Simulation summary

HSE06 gives Tl3CoCl5 in I4/mcm an ε∞ of 4.00, a n of 2.00, a birefringence δ of 0.047, a below-bandgap Fresnel reflectance of 0.111 and an electronic dipole polarizability of 29.3 Å³ per formula unit.

r²SCAN+rVV10 gives CdI2 in P-3m1 (at 300 K) a median heat-carrier speed in the most thermally conductive direction of 1.2 km s⁻¹ and a median relaxation time of heat-carrying phonons along the highest-κ direction of 5.9 ps.

HSE06 predicts that SrPt2Sb2 in P21/m has a calculated energy gap including spin-orbit interaction of 0.00 eV. Measurements on SrPt2Sb2 (phase not stated) find a band gap of 0 eV (a metal, no gap).

r²SCAN+rVV10 gives Zr₅Te₈ in C2/m a mean Bader effective charge QB of Zr of 1.61 e and a mean Bader effective charge QB of Te of -1.01 e.

r2SCAN gives Sc₄RuPt₃ in I4/mmm a shear modulus μ of 52.6 GPa, a Young's modulus E of 141 GPa, a transverse contraction ratio of 0.34, a density of 10.4 g/cm³, a bulk modulus under hydrostatic loading of 152 GPa and a universal anisotropy index (5G_V/GR + KV/KR − 6) of 0.21.

r2SCAN predicts that SrSc₂O₄ in Fd3̄m (T = 600 K) has a median mean free path of heat-carrying phonons of 15 nm, a median velocity of the phonons responsible for heat conduction of 3.4 km s⁻¹ and a median phonon lifetime (heat-carrying modes) of 3.5 ps.

r²SCAN+U predicts that Li₂VBr₄ in Cmmm has a Br rms displacement from equilibrium along a, ⟨u_a²⟩^(1/2), at 298 K of 0.127 Å, a root-mean-square displacement of bromine atoms along b at 298 K of 0.124 Å and an rms thermal displacement of Br atoms parallel to c at 298 K of 0.121 Å.

r2SCAN predicts that Ca₂Zn₆Sn in P3̄m1 has a calcium 3d density of states at the Fermi energy per eV per calcium atom of 0.44, a zinc 3d density of states at the Fermi energy per eV per zinc atom of 0.006, a tin 5s density of states at the Fermi energy per eV per tin atom of 0.029 and a tin 5p density of states at the Fermi energy per eV per tin atom of 0.27.

r²SCAN with HSE06 band edges predicts that InP (001) with a CoSn₂ overlayer (remark: this method failed its lab check) has an n-SBH of 0.40 eV and a p-SBH of 0.93 eV.

r²SCAN+rVV10 predicts that PaHCl in R3̄m has a protactinium 6d density of states at the Fermi energy per eV per protactinium atom of 0.31, a protactinium 5f density of states at the Fermi energy per eV per protactinium atom of 1.47, a hydrogen 1s density of states at the Fermi energy per eV per hydrogen atom of 0.010 and a chlorine 3p density of states at the Fermi energy per eV per chlorine atom of 0.029.

r2SCAN predicts that Cd₅OS₄ in I4̄m2 (remark: signs depend on the cell's orientation) has a piezoelectric tensor component e15 of -0.43 C m⁻² and a piezoelectric tensor component e31 of -0.43 C m⁻².

r²SCAN+rVV10 predicts that GaS in C2/m (T = 300 K) has a cubic force at classical thermal amplitudes (% of harmonic) of 17, a percentage contribution of four-phonon processes to the scattering of heat-carrying phonons of 9 and an off-diagonal contribution to lattice thermal conductivity in percent of 1.

r2SCAN predicts that Cd₂GeAs₄ in Pnma (T = 300 K) has a lattice thermal conductivity along the a axis within a single 100 nm grain of 1.1 W/m·K, an intragrain lattice thermal conductivity along b for a grain size of 100 nm of 2.0 W/m·K and a phonon thermal conductivity in the c direction inside one 100 nm grain of 1.4 W/m·K.

SevenNet-0 (machine-learned potential) predicts that ScInPbCl₆ in P312 has a formation energy from the elements of -1.61 eV per atom.

r2SCAN predicts that Sc₂Fe₃Ir in P6₃/mmc has a position of the reflectivity dip of 450 nm and a R_min at the reflectivity dip of 48 %.

r2SCAN gives CaPtAl₅ in P4/mmm an Im ε_inter at ħω = 0.5 eV of 26, an Im ε_inter at ħω = 0.75 eV of 27, an Im ε_inter at ħω = 1 eV of 23, an Im ε_inter at ħω = 1.25 eV of 21, an Im ε_inter at ħω = 1.5 eV of 28 and an Im ε_inter at ħω = 2 eV of 27.

HSE06+BSE predicts that Sc₂MgGeO₅ in P3m1 has an EB of the lowest-lying direct exciton of 0.622 eV, an energy of the lowest optically active exciton of 2.870 eV, an absorption edge at α = 10 μm⁻¹ of 2.723 eV, an optical reflectivity at a wavelength of 589 nm of 17.50 % and an index of refraction at 589 nm of 2.438.

r2SCAN gives LuGaO₃ in Imma a formation energy from the elements of -2.93 eV per atom.

LDA predicts that Hg₃S₂Se in R3m has a cell volume per atom of 25.9 Å³/atom.

r2SCAN gives HoRhSi in Pnma a stiffness coefficient c44 of 92.7 GPa, a stiffness coefficient c55 of 68.1 GPa and a stiffness coefficient c66 of 84.5 GPa.

r2SCAN predicts that ThFe5P3 in Pnma has an electronic density of states N(EF) with SO coupling of 0.49 per eV per atom.

r2SCAN gives SrPd(PO₄)₂ in C2/c (T = 300 K) a frequency at which the normalised accumulated lattice thermal conductivity reaches 50% of 58 cm-1 and a frequency at which the normalised accumulated lattice thermal conductivity reaches 90% of 272 cm-1.

r²SCAN+D4 predicts that Mo₂S₃ in P2₁/m has a spin magnetic moment μS on the molybdenum atom of 0.10 μB.

r2SCAN gives ScAl₂B₄ in R3̄m a density of 3.28 g/cm³, an energy relative to competing phases of 61 meV/atom, a cohesive energy Ec of 5.54 eV per atom and a N(EF) of 0.17 per eV per atom.